skutterudite CoSb3 was studied in HSE06+D3, where its unit-cell volume equals 696.3 Å³ and its number of formula units Z equals 8.
Within r2SCAN meta-GGA, AsInO3 (space group Pnma) is found to have a unit-cell volume (20 atoms) of 250.6 Å³.